Calculated properties

| Crystal | Space group | Theory | Result |
|---|---|---|---|
| YFe2In | Pmma | r²SCAN | energy above the ground-state hull 82 meV/atom; cohesive energy 4.19 eV per atom; DOS(EF) 0.61 per eV per atom; unrenormalised electronic heat capacity coefficient 5.80 mJ/(mol K²); theoretical density 6.96 g/cc |
| HfZr₄TiSi₄ | P4/m | r²SCAN | energy above the ground-state hull 15 meV/atom; cohesive energy 6.15 eV per atom; DOS(EF) 0.57 per eV per atom; unrenormalised electronic heat capacity coefficient 13.4 mJ/(mol K²); theoretical density 6.44 g/cc; formation enthalpy with spin-orbit coupling -0.903 eV per atom |
| SrCaF₅ | P4/mmm | r²SCAN | energy above the ground-state hull 88 meV/atom; cohesive energy 4.74 eV per atom; DOS(EF) 0.13 per eV per atom; unrenormalised electronic heat capacity coefficient 2.10 mJ/(mol K²); theoretical density 4.03 g/cc |
| VCoRhCu | F-43m | r²SCAN | energy above the ground-state hull 92 meV/atom; cohesive energy 4.81 eV per atom; DOS(EF) 0.45 per eV per atom; unrenormalised electronic heat capacity coefficient 4.20 mJ/(mol K²); theoretical density 9.37 g/cc |
| Pt₄Ag | Immm | r²SCAN | energy above the ground-state hull 52 meV/atom; cohesive energy 5.10 eV per atom; DOS(EF) 1.19 per eV per atom; unrenormalised electronic heat capacity coefficient 14.05 mJ/(mol K²); theoretical density 18.91 g/cc |
| YAgAs2 | I4/mmm | r²SCAN | energy above the ground-state hull 65 meV/atom; cohesive energy 4.03 eV per atom; DOS(EF) 0.20 per eV per atom; unrenormalised electronic heat capacity coefficient 1.84 mJ/(mol K²); theoretical density 7.00 g/cc |
| Sr₄Ag₂Ga | R-3m | r²SCAN | energy above the ground-state hull 66 meV/atom; cohesive energy 2.50 eV per atom; DOS(EF) 0.62 per eV per atom; unrenormalised electronic heat capacity coefficient 10.22 mJ/(mol K²); theoretical density 4.49 g/cc |
| CuAgSn | Immm | r²SCAN | energy above the ground-state hull 120 meV/atom; cohesive energy 3.22 eV per atom; DOS(EF) 0.36 per eV per atom; unrenormalised electronic heat capacity coefficient 2.52 mJ/(mol K²); theoretical density 8.84 g/cc; formation enthalpy with spin-orbit coupling 0.122 eV per atom |
| Co7Ge | Pmm2 | r²SCAN | energy above the ground-state hull 54 meV/atom; cohesive energy 4.59 eV per atom; DOS(EF) 0.66 per eV per atom; unrenormalised electronic heat capacity coefficient 12.56 mJ/(mol K²); theoretical density 9.15 g/cc |
| Zr₂Ti₃Ru | R-3m | r²SCAN | energy above the ground-state hull 0.0 meV/atom; cohesive energy 5.58 eV per atom; DOS(EF) 1.08 per eV per atom; unrenormalised electronic heat capacity coefficient 15.36 mJ/(mol K²); theoretical density 6.49 g/cc |
| La₅Pt₂Si₂ | Cmce | r²SCAN | energy above the ground-state hull 48 meV/atom; cohesive energy 5.41 eV per atom; DOS(EF) 0.90 per eV per atom; unrenormalised electronic heat capacity coefficient 19.08 mJ/(mol K²); theoretical density 7.72 g/cc; formation enthalpy with spin-orbit coupling -0.909 eV per atom |
| Cs₂BaOs₃O₁₂ | R-3m | r²SCAN | energy above the ground-state hull 21 meV/atom; cohesive energy 4.98 eV per atom; DOS(EF) 0.13 per eV per atom; unrenormalised electronic heat capacity coefficient 5.4 mJ/(mol K²); theoretical density 6.85 g/cc; formation enthalpy with spin-orbit coupling -1.553 eV per atom |